Computed values

HSE06 run on NbRuFeIn (F-43m), +1.5% biaxial strain in the (001) plane finished: calculated lowest direct bandgap = 1.282 eV, E_strain = 7.956 meV/atom, ⟨σ∥⟩ (tension positive) = 5.589 GPa